Simulation summary

The (021) surface of HfSnO4 (space group Pmc21) was studied in r2SCAN, where its surface formation energy equals 1.0 J/m2.

A (11-20) slab of trigonal CdSn₄Te₅ (space group No. 156) was studied in r2SCAN+rVV10, where its surface formation energy equals 0.4 J/m2.

Within r2SCAN, a (102) slab of tetragonal Ag₂InGaSe₄ (space group No. 82) is found to have a surface formation energy of 0.4 J/m2.

A (01-18) slab of rhombohedral GaAlTe₂ (space group No. 160) was studied in r2SCAN (remark: may be polar), where its surface formation energy equals 0.4 J/m2.